Computed values

When EuLuPd2 (space group P4/mmm) is calculated with r2SCAN, the E_hull is 6 meV/atom, the cohesive energy (E_coh) is 4.50 eV per atom, the total DOS at the Fermi energy is 0.56 per eV per atom, the bare Sommerfeld coefficient is 5.32 mJ/(mol K²) and the volumetric mass density is 10.31 g/cc. We ran r2SCAN on RhAlO2 (space group R-3m) and found that its E_hull is 95 meV/atom, its cohesive energy (E_coh) is 5.84 eV per atom, its total DOS at the Fermi energy is 0.48 per eV per atom, its bare Sommerfeld coefficient is 4.52 mJ/(mol K²) and its volumetric mass density is 6.68 g/cc. In experiments on AuCu3 (phase not stated), the formation enthalpy is -6.84 kcal/mol (298.15 K). In experiments on AuCu3 (Fm-3m), the Sommerfeld coefficient is 2.72 mJ/(mol K²) (disordered). When AuCu3 (space group Pmmn) is calculated with r2SCAN, the E_hull is 12 meV/atom, the cohesive energy (E_coh) is 3.81 eV per atom, the total DOS at the Fermi energy is 0.29 per eV per atom, the bare Sommerfeld coefficient is 2.72 mJ/(mol K²), the volumetric mass density is 12.35 g/cc and the E_form (SOC) is -0.042 eV per atom. We ran r2SCAN+rVV10 on PtSeS (space group P2_1/m) and found that its vib. entropy (50 K) is 8.4 J/(mol K), its vib. entropy (100 K) is 26.4 J/(mol K), its vib. entropy (200 K) is 61.5 J/(mol K), its vib. entropy (298 K) is 87.6 J/(mol K), its vib. entropy (600 K) is 137.1 J/(mol K) and its vib. entropy (1000 K) is 174.9 J/(mol K). We ran r2SCAN+rVV10, harmonic, at constant volume on PbLiI3 (space group Cmc2_1) and found that its molar heat capacity at constant volume at 298 K (harmonic, r²SCAN) is 120.5 J/(mol K). When TiAuP (space group Pm) is calculated with PET-MAD, harmonic, at constant volume, on a structure that the potential relaxed and DFT didn't, the constant-volume heat capacity CV at 298 K (MLIP, harmonic approximation) is 67.5 J/(mol K). We ran PBEsol+DMFT on HfVMo2N2 (space group Amm2) and found that its electronic specific-heat coefficient γ is 12.084 mJ/(mol K²). We ran r2SCAN+rVV10 on Si-La-Ti-Zr-O glass (cation ratio Si:La:Ti:Zr = 65:18:11:6) (remark: a learned potential made the glass) and found that its phonon entropy at 300 K is 2.02 k_B per atom and its zero-point vibrational energy (ZPVE) is 90.6 meV/atom. We ran r2SCAN+U on CuZnCoF6 (space group C2/c) and found that its vib. entropy (50 K) is 14.4 J/(mol K), its vib. entropy (100 K) is 55.8 J/(mol K), its vib. entropy (200 K) is 145.8 J/(mol K), its vib. entropy (298 K) is 217.8 J/(mol K), its vib. entropy (600 K) is 361.8 J/(mol K) and its vib. entropy (1000 K) is 473.4 J/(mol K). We ran r2SCAN+rVV10 on LaKGeS4 (space group P2_1) and found that its heat capacity at constant volume (50 K) is 53.9 J/(mol K), its heat capacity at constant volume (100 K) is 103.6 J/(mol K), its heat capacity at constant volume (200 K) is 145.6 J/(mol K), its heat capacity at constant volume (298 K) is 159.6 J/(mol K), its heat capacity at constant volume (600 K) is 170.8 J/(mol K) and its heat capacity at constant volume (1000 K) is 172.9 J/(mol K). When Cu9Al4 (Al → Pb substitution at 3 of 16 Al sites) is calculated with r2SCAN (remark: it fails the test of stability), the ΔV/V on formation from the elements is -4.87 %, the heat of formation is -0.125 eV/atom and the energy relative to competing phases is 0.072 eV/atom. When IrFe3 (space group P6_3/mmc) (under biaxial strain of +1.5% in the (0001) plane) is calculated with PBEsol+DMFT, the electronic specific-heat coefficient γ is 17.508 mJ/(mol K²).